r2SCAN meta-GGA run on Hf9Re4Si (P63/mmc) finished: density of states at the Fermi energy = 0.61 per eV per atom
r2SCAN meta-GGA run on Gd3Mg2Au3Al (Amm2), 155Gd Mössbauer spectrum finished: mean isomer shift δ with respect to a source in SmPd3 = 0.31 mm/s
r2SCAN+rVV10 run on C5H3AgO3 (P21/c) finished: hole effective mass at 2° from the a* axis = 1.1 mₑ, m* of holes at 2° from the c-axis = 4.6 mₑ
r2SCAN shifted to the HSE06 gap run on ScVRh2Sb2 (Pmn21) finished: calculated absorption onset relative to the band gap = 0.66 eV, direct absorption edge (α = 10 μm⁻¹) = 1.78 eV, direct contribution to the absorption coefficient at 589 nm = 38 per μm, ideal solar cell efficiency for a 0.5 μm thick absorber with direct absorption only = 15.1 %
r2SCAN+U run on YCoO3 (Pnma) finished: B/G ratio = 1.97, longitudinal wave velocity = 7.60 km s⁻¹, shear sound velocity = 4.18 km s⁻¹, mean sound speed = 4.66 km s⁻¹, Debye characteristic temperature = 639 K, minimum lattice contribution to the thermal conductivity = 1.9 W/mK
r2SCAN+rVV10 run on Y8P3Te3Se (R-3m) finished: total DOS at the Fermi energy calculated with SOC = 0.38 per eV per atom
r2SCAN with HSE06 band edges run on B-Ta2O5 (C2/c), Sn-on-Ta substitution (remark: further charges may be stable) finished: zero-phonon line energy E_ZPL for capture of an electron by the defect with charge 0 = 3.76 eV, mean phonon energy Eph for capture of an electron by the 0 charge state = 53 meV, emission maximum assuming radiative electron capture by a center of charge 0 = 2.48 eV
r2SCAN meta-GGA run on La4Sc (I4/mmm) finished: plasma energy ħω_p = 3.36 eV, root-mean-square Fermi velocity = 3.65 ×10⁵ m/s, ρ·λ = 16.9 ×10⁻¹⁶ Ω m², minimum plasma frequency = 2.35 eV, largest principal plasma frequency = 3.77 eV, resistivity scaling figure of merit ρλ for the best axis = 13.7 ×10⁻¹⁶ Ω m²
r2SCAN meta-GGA run on Pd4AuHgAs (P4/mmm) finished: plasma energy ħω_p = 4.16 eV, root-mean-square Fermi velocity = 7.17 ×10⁵ m/s, ρ·λ = 21.6 ×10⁻¹⁶ Ω m², minimum plasma frequency = 3.98 eV, largest principal plasma frequency = 4.51 eV, resistivity scaling figure of merit ρλ for the best axis = 17.0 ×10⁻¹⁶ Ω m²
r2SCAN+rVV10 with HSE06 band edges run on CsPrS2 (R-3m), vacant Cs site (remark: further charges may be stable) finished: FWHM at 300 K of the luminescence from electron capture by a centre of charge 0 = 0.37 eV
strained cells' levels (r2SCAN, without spin-orbit coupling) run on SrCu2O2 (I41/amd) finished: valence-band deformation potential = 0.9 eV
DFT (PBEsol) run on BaAu2SiTe3Se (P1), +1.6% uniaxial strain along [100] finished: lowest Γ-point phonon frequency excluding acoustic modes (imaginary reported as negative) = 21.39 cm^-1
r2SCAN with HSE06 band edges run on AgBi2InS5 (Cmc21), N-on-S substitution, site 4a at 0 0.15 0.92, in the growth that favours it most (remark: further charges may be stable) finished: defect formation enthalpy with the Fermi energy at midgap = 2.51 eV
r2SCAN meta-GGA run on BaTb2ZnO5 (Pnma) finished: dominant Raman mode frequency = 411 cm^-1, average electronic dielectric constant = 4.25
r2SCAN+rVV10 shifted to the HSE06 gap run on Cs2HgPdCl6 (I4/mmm) finished: calculated absorption onset relative to the band gap = 0.25 eV, direct absorption edge (α = 10 μm⁻¹) = 2.43 eV, direct contribution to the absorption coefficient at 589 nm = 0.00 per μm, ideal solar cell efficiency for a 0.5 μm thick absorber with direct absorption only = 12.6 %
r2SCAN meta-GGA run on Sc6AuAl5 (Cmmm) finished: second-order elastic constant C44 = 81.5 GPa, second-order elastic constant C55 = 85.0 GPa, second-order elastic constant C66 = 17.4 GPa
r2SCAN meta-GGA run on PtGaO4 (I41md) (remark: without LO-TO splitting) finished: ω_max(Γ) = 752 cm^-1
PET-MAD-S 1.6 (machine-learned potential) run on PbZn4Se3Te2 (R3m) (remark: without LO-TO splitting) finished: ω_max(Γ) = 212 cm^-1
r2SCAN meta-GGA run on MnCo2Al4 (I4/mmm) finished: mean atomic volume = 12.6 Å³/atom
r2SCAN+rVV10 run on GePO3F (P21/c) finished: energy above hull (E_hull) = 0.0 meV atom⁻¹, cohesive energy Ec = 5.01 eV atom⁻¹, ρ = 3.35 g/cc
r2SCAN+rVV10 run on Ag2BaSnSe4(010) with a Mg(0001) overlayer finished: shortest nearest-neighbor distance across the interface = 2.51 angstrom, interface dipole = -0.898 eV
r2SCAN+rVV10 run on C8H15F3N4O4 (P21) finished: formation enthalpy = -0.64 eV atom⁻¹
r2SCAN meta-GGA run on Y3Ag4Ga2 (C2/m) finished: width of the hyperbolic frequency range = 0.00 eV, mean ε2 over 800–2500 nm (interband only, no Drude term) = 40
r2SCAN meta-GGA run on Ba5P2OS (Cmc21) finished: powder SHG coefficient = 17.6 pm/V, maximum SHG coefficient d for parallel pump and harmonic polarizations = 29.6 pm/V, Miller's rule coefficient Δ = 0.098 pm/V